{"compound": "CeCl5Pu", "space_group": "No. 11", "method": "r2SCAN+rVV10", "conventional cell volume [Å³]": 376.9, "number of formula units Z": 2}
{"compound": "AlCo2Si2", "space_group": "No. 164", "method": "PET-OMat-S (machine-learned potential)", "unit cell volume (Z = 1) [Å³]": 62.25}